Simulation summary

Task: estimate the r2SCAN result for BiB3O6 [Pca21].
Answer: constant-volume heat capacity at 50 K 18 J/(mol K), constant-volume heat capacity at 100 K 42 J/(mol K), constant-volume heat capacity at 200 K 91 J/(mol K), constant-volume heat capacity at 298 K 134 J/(mol K), constant-volume heat capacity at 600 K 203 J/(mol K) and constant-volume heat capacity at 1000 K 230 J/(mol K)
Experiment gives BiB3O6 (C2) a heat capacity of 169 J/(mol K) (323 K).

Task: estimate the r2SCAN result for rhombohedral AlCr₈Nb₃ [R3m].
Answer: convex hull distance ΔE_hull 195 meV atom⁻¹, E_coh per atom 4.12 eV atom⁻¹, DOS at EF 0.55 per eV per atom, Sommerfeld constant without mass enhancement 15.6 mJ/(mol K²) and density ρ 7.42 g/cm^3

Q: What does r2SCAN, harmonic, at constant volume give for B2 CoSc?
A: The harmonic heat capacity CV at 298 K (r2SCAN) is 46.2 J/(mol K).

Q: What does r2SCAN give for tetragonal GaRh₄MgSc₂ [P4/mmm]?
A: The convex hull distance ΔE_hull is 0.0 meV atom⁻¹, the E_coh per atom is 5.24 eV atom⁻¹, the DOS at EF is 0.30 per eV per atom, the Sommerfeld constant without mass enhancement is 5.68 mJ/(mol K²) and the density ρ is 8.14 g/cm^3.

Q: What does r2SCAN give for cubic RuBaO₃?
A: The convex hull distance ΔE_hull is 31 meV atom⁻¹, the E_coh per atom is 5.39 eV atom⁻¹, the DOS at EF is 0.25 per eV per atom, the Sommerfeld constant without mass enhancement is 2.90 mJ/(mol K²) and the density ρ is 7.35 g/cm^3.

Task: estimate the PBEsol+DMFT result for monoclinic AgAu₆Nb [C2/m].
Answer: Sommerfeld coefficient γ 9.952 mJ/(mol K²)

Task: estimate the r2SCAN, quasi-harmonic to first order, at constant pressure, with the electrons' part, if any result for CuAl2-type NiTa₂.
Answer: r2SCAN isobaric heat capacity at room temperature 73.2 J/(mol K)

Task: estimate the r2SCAN result for cubic Rh₃MgSr₄O₁₂ [Im-3m].
Answer: convex hull distance ΔE_hull 37 meV atom⁻¹, E_coh per atom 4.95 eV atom⁻¹, DOS at EF 0.31 per eV per atom, Sommerfeld constant without mass enhancement 14.8 mJ/(mol K²) and density ρ 5.96 g/cm^3

Q: What does PBEsol+DMFT give for orthorhombic Ti₂Zr₄BSb₂ [Amm2] (-1% biaxial strain in the (100) plane)?
A: The Sommerfeld coefficient γ is 5.796 mJ/(mol K²).

Q: What does r2SCAN+rVV10 give for amorphous (In₂O₃)₀.₈₃₅(MgO)₀.₁₆₅ (remark: a learned potential made the glass)?
A: The vibrational entropy at room temperature is 2.66 k_B per atom and the zero-point energy (ZPE) is 60.3 meV atom⁻¹.

Task: estimate the PBEsol+DMFT result for B2 AlFe (-0.8% biaxial strain in the (111) plane).
Answer: Sommerfeld coefficient γ 10.828 mJ/(mol K²)

Task: estimate the r2SCAN result for rhombohedral Ga₆Zn₁₂Mg [R-3].
Answer: convex hull distance ΔE_hull 91 meV atom⁻¹, E_coh per atom 1.85 eV atom⁻¹, DOS at EF 0.28 per eV per atom, Sommerfeld constant without mass enhancement 12.3 mJ/(mol K²) and density ρ 6.87 g/cm^3